Simulation summary

* baddeleyite-type hafnium(IV) oxide, Li at an interstitial site complexed with Si substituting for Hf: r2SCAN meta-GGA (remark: some electrons of Si_Hf(-2) may be the host's own) binding energy for (Si_{Hf}-Liᵢ)′ from Si_{Hf}′′ + Liᵢ• (positive means attraction) 1.63 eV
* beta-gallium sesquioxide, H at an interstitial site complexed with Ca substituting for Ga: r2SCAN meta-GGA binding energy for (Ca_{Ga}-Hᵢ)• from Ca_{Ga}× + Hᵢ• (positive means attraction) 0.53 eV, binding energy for (Ca_{Ga}-Hᵢ)× from Ca_{Ga}′ + Hᵢ• (positive means attraction) 0.81 eV